Simulation summary

Task: estimate the LDA result for MoO2 (Fm-3m).
Answer: magnetic moment per formula unit 1.92 μB

Q: What does r2SCAN+U give for Bi4Mn3ScO12 (C2)?
A: The net moment is 12.0 μB/formula unit.

Task: estimate the r2SCANh result for Sr₂CdGe₃P₆O₂₄ (Cm).
Answer: magnetic moment 0.00 μB/formula unit

Task: estimate the HSE result for Na₅SiP₃ (P2₁/c).
Answer: magnetic moment per formula unit 0.00 μB

Task: estimate the r²SCAN result for Y4Sc3S8 (R-3m).
Answer: net magnetic moment 0.00 μB per formula unit

Task: estimate the r²SCAN result for Pt5ZnGa2 (Cmmm).
Answer: net moment 0.00 μB per formula unit

Task: estimate the r²SCAN result for Fe2As2O7 (C2/m).
Answer: net moment 0.00 μB per formula unit

Q: What does r²SCAN give for RhNb₆Sb (Pm3̄)?
A: The magnetic moment is 0.92 μB/formula unit.